Computed values

Ni2Au2In [Imma]
functional: r²SCAN
lightness in the CIE L*a*b* color space: 78
a* (CIELAB colour): 1
colour coordinate b*: 2
C*: 3